Calculated properties

Within r2SCAN, gold tin arsenide (Au2SnAs) (No. 166) is found to have an energy width ΔE of the hyperbolic window of 0.00 eV and a ⟨ε2^inter⟩ (800–2500 nm) of 62.